With r2SCAN+U+rVV10, we obtain for VIBr3 in Pmn21 a formation energy relative to the convex hull of 183 meV/atom, a theoretical density of 3.90 g cm⁻³ and an E_form (SOC) of -0.652 eV per atom.
With r2SCAN+D3(BJ), we obtain for SrThF6 in Fm-3m a wavenumber of the lowest-lying optical phonon at the Brillouin zone centre (negative if imaginary) of 14.56 cm⁻¹, an average ε_∞ of 1.799, a mean long-wavelength refractive index of 1.341 and an optical anisotropy Δn (n_e − n_o) of 0.000.
With r2SCAN, we obtain for Fe2Ni5Al in I4/mmm an interband ε_2 at 3 eV of 12 and an interband ε_2 at 5 eV of 6.1.
With r2SCAN with HSE06 band edges, we obtain for Ni substituting for Zn (Ni_{Zn}) in columbite-type ZnV2O6 (in the growth that favours it most) a formation energy (charge +2, Fermi level at VBM) of -1.93 eV, a formation energy (charge +1, Fermi level at VBM) of -1.05 eV and a formation energy (charge 0, Fermi level at VBM) of -0.02 eV.
With r2SCAN+U, we obtain for CuFeP2O7 in P1 a Pugh's ratio B/G of 2.47, a longitudinal sound velocity v_L of 6.62 km s⁻¹, a transverse speed of sound of 3.40 km s⁻¹, a mean sound velocity v_m of 3.81 km s⁻¹, a characteristic Debye temperature Θ of 510 K and a minimum phonon thermal conductivity of 1.5 W/(m K).
With r2SCAN, we obtain for Al3As2Sb in P3m1 (+2% biaxial strain in the (0001) plane) (remark: without LO-TO splitting) a highest optical phonon frequency at Γ of 366 cm⁻¹.
Calculations on Rh2PtGe in Cmcm with r2SCAN yield a Rh 4d contribution to N(E_F) in states per eV per Rh atom of 1.04, a Pt 5d contribution to N(E_F) in states per eV per Pt atom of 0.79, a Ge 4s contribution to N(E_F) in states per eV per Ge atom of 0.039 and a Ge 4p contribution to N(E_F) in states per eV per Ge atom of 0.13.
With PBEsol, we obtain for Ca4N2ClI in P-6m2 (-1% uniaxial strain along [11-20]) a wavenumber of the lowest-lying optical phonon at the Brillouin zone centre (negative if imaginary) of 63.02 cm⁻¹.
With HSE06, we obtain for kesterite-type Cu2ZnSnS4 (+1% uniaxial strain along [001]) an avg. transverse strain ε_T of -0.381 %.
With r2SCAN with spin–orbit coupling, we obtain for hole carriers in NdZnAsO in P4/nmm (remark: The undoped crystal's own electrons and holes change the coefficient by 10 μV/K or more up to 10¹⁸ per cm³ at 900 K, and the second set's often at heavier doping and lower temperature too. Those values hang on the gap, and on giving electrons and holes the same relaxation time. r2SCAN usually makes a gap too narrow. In the DFT code and without spin-orbit coupling, HSE06 gives these bands a gap of 1.61 eV) a highest power factor normalised by the relaxation time at 300 K with a Seebeck coefficient of magnitude no less than 100 microvolts per K of 12 ×10¹⁰ W/(m K² s).
Calculations on Ni2FeS4 in Fd-3m with r2SCAN with spin–orbit coupling yield a spin-only magnetisation of 0.19 T.
With r2SCAN+U shifted to the HSE06 gap, we obtain for low-temperature 4H-SrMnO3 an absorption threshold for vertical transitions at α = 1 μm⁻¹ of 3.82 eV, a calculated E_onset − E_g of 0.27 eV, an absorption threshold for vertical transitions at α = 10 μm⁻¹ of 3.93 eV, a direct absorption coefficient at 589 nm of 0.00 per μm and a maximum theoretical PV efficiency for a 0.5-micrometer-thick absorber (direct absorption only) of 0.3 %.